Calculated properties

According to PET-MAD-S 1.6 (machine-learned potential), Zr substituting for Hf in Hf2V3Fe [R-3m] (1 in 8) has a ΔE_sub of 0.09 eV. According to r2SCAN, Ba3ScCa2O9 [P-3m1, trigonal] has a ρ_calc of 4.620 g/cm3, a ⟨d_NN⟩ of 2.309 Å, a lattice parameter along the a axis of 6.107 Å, a c-axis lattice parameter of 7.579 Å and an average nearest-neighbor distance at the 6-coordinate Ca site of 2.227 Å. According to r2SCAN, Fe5Pd6Pt [Immm, orthorhombic] has a Fe-3d N(E_F) per eV per Fe atom of 0.75, a Pd-4d N(E_F) per eV per Pd atom of 0.23 and a Pt-5d N(E_F) per eV per Pt atom of 0.43. At the r2SCAN level, Ba2IrO5 [Pnma] (at 300 K) shows a median group speed of heat-carrying modes in the direction of poorest heat conduction of 1.6 km s⁻¹ and a median heat-carrier lifetime in the least thermally conductive direction of 7.6 ps. According to r²SCAN+D3(BJ), a (100)-oriented MgCu2GeSe4 surface [I-42m, tetragonal] (d_slab = 11.4 Å) has a surface IP of 5.92 eV. At the r²SCAN + spin-orbit coupling level, CrNi6Zn [P4/mmm, tetragonal] shows a total spin magnetisation (μ₀M_spin) of 0.08 T. At the r2SCAN level, neutral V_Cr in monoclinic Cr3Se4 [C2/m, monoclinic] (lattice site 2a (0 0 0), μ_Cr at the Cr-rich limit) shows a formation energy E_f of 0.62 eV. According to r2SCAN, a (10-10)-oriented ZrRhSn surface [P-62m, hexagonal] (Zr termination above Rh) has a specific surface energy of 1.69 J/m². According to r2SCAN, SrMg9Cu3 [C2/m] has a Sr-site V_zz of 1.25 ×10²¹ V/m², an EFG asymmetry parameter η at the Sr site of 0.87, an absolute value of the nuclear quadrupole coupling constant of strontium of 9.21 MHz and a highest ν_NQR(Sr) of 1.44 MHz. At the r²SCAN with HSE06 band edges level, F_S in KNaS [Pnma, orthorhombic] (at the chemical potential limit most favorable to the defect) shows a defect formation energy E^f for a mid-gap Fermi level of 0.22 eV. At the r2SCAN level, Ni4IrZn5 [P4/mmm, tetragonal] shows a shear modulus of 56.2 GPa, a Young's modulus of elasticity of 153 GPa, a lateral contraction ratio ν of 0.36, a ρ_calc of 10.4 g/cm3, a bulk modulus (K) of 180 GPa and a universal anisotropy factor A_U of 9.4. According to r2SCAN, a (110)-oriented Sc6Ir7Al16 surface [Fm-3m, cubic] (half a plane of Al termination above 2 Sc) has an E_vac − E_F of 4.12 eV. According to r2SCAN, CaMg6ZnO8 [P4/mmm, tetragonal] has a Ca-site V_zz of 3.63 ×10²¹ V/m², an EFG asymmetry parameter η at the Ca site of 0.00, an absolute value of the nuclear quadrupole coupling constant of calcium of 3.58 MHz, a highest ν_NQR(Ca) of 0.767 MHz, a Zn-site V_zz of -0.187 ×10²¹ V/m² and an EFG asymmetry parameter η at the Zn site of 0.00. At the r2SCAN level, UBC [Cmcm] shows a ρ_calc of 11.88 g/cm3, a formation energy with respect to competing phases of -42 meV atom⁻¹, an E_coh per atom of 6.95 eV/atom and an electronic density of states at the Fermi level N(E_F) of 0.73 per eV per atom. At the r2SCAN level, MnInCrS4 [Imma, orthorhombic] (temperature: 600 K) shows a heat-carrier mean free path (median) of 67 nm, a median phonon group velocity (heat-carrying modes) of 2.8 km s⁻¹ and a median relaxation time of heat-carrying phonons of 21 ps. According to r²SCAN+U+rVV10, VOBr [Pmmn, orthorhombic] has a C11 of 144 GPa, a C12 of 40.6 GPa, a C13 of 15.9 GPa, a C22 of 178 GPa, a C23 of 16.7 GPa and a C33 of 37.1 GPa. At the PBEsol level, a vanadium-for-tellurium substitution in TeO3 [P6_322, hexagonal] (1 of 12 replaced) shows a net spin magnetisation per cell of 1 μB and a maximum spin magnetic moment on a single atom of 0.123 μB. According to r²SCAN+rVV10, AgScSnSe3 [Pnma, orthorhombic] has an electron band mass of 1.10 m₀. At the r²SCAN+U level, Ca2NiAsO6 [P2_1/m, monoclinic] shows a C46 of -0.5 GPa. At the r2SCAN level, CsCr5S8 [C2/m, monoclinic] shows a vibrational free energy F_vib at T = 50 K of 44 meV atom⁻¹, a vibrational free energy F_vib at T = 100 K of 42 meV atom⁻¹, a vibrational free energy F_vib at T = 200 K of 29 meV atom⁻¹, a vibrational free energy F_vib at T = 298 K of 7 meV atom⁻¹, a vibrational free energy F_vib at T = 600 K of -102 meV atom⁻¹ and a vibrational free energy F_vib at T = 1000 K of -305 meV atom⁻¹. At the r2SCAN level, Zr2AgN [Cmcm] shows an ω_p of 3.07 eV, a √⟨v_F²⟩ of 3.97 ×10⁵ m/s, a product of electrical resistivity ρ and carrier mean free path λ of 22.2 ×10⁻¹⁶ Ω m², a smallest intraband plasma frequency of 2.42 eV, a max. plasma freq. of 3.39 eV and a product of bulk resistivity and mean free path (ρ_0λ) along the optimal axis of 17.7 ×10⁻¹⁶ Ω m². According to r²SCAN's bands fitted to HSE06's (with spin-orbit coupling), Sc3Cu3Sb4 [I-43d, cubic] (temperature: 300, bands: hse06, carriers: holes, doping: 19) has a HSE06+SOC band gap of the bands used of 0.46 eV. According to r2SCAN, HfNbFe2 [Fm-3m, cubic] has a computed bandgap of 0.00 eV. At the r2SCAN level, CaGeS2 [Pmc21] (at 300 K) shows a median group speed of heat-carrying modes in the direction of poorest heat conduction of 1.8 km s⁻¹ and a median heat-carrier lifetime in the least thermally conductive direction of 3.4 ps.